DFT results

HgTeSe2 (No. 12), ultrathin sheet, 3L by DFT-LDA -> cleavage energy 0.52 J/m²
Ti2PS2 (R-3m), sheet, 2 layers by vdW-DF3-opt2 -> cleavage energy 0.45 J/m²
TiTe (titanium monotelluride) (No. 129), ultrathin sheet, 2L by r²SCAN+D3(BJ) -> cleavage energy 0.67 J/m²
AsP (No. 10), ultrathin sheet, 3L by rVV10 -> cleavage energy 0.51 J/m²
Pt3TeSe5 (R3), sheet, 1 layer by rVV10 -> cleavage energy 0.52 J/m²
SnFBr (No. 11), ultrathin sheet, 3L by r²SCAN+rVV10 -> cleavage energy 0.39 J/m²
InAlS3 (Cmc21), sheet, 3 layers by r²SCAN+D3(BJ) -> cleavage energy 0.31 J/m²
HfSe2 (hafnium diselenide) (No. 166), ultrathin sheet, 1-layer by DFT-LDA -> cleavage energy 0.16 J/m²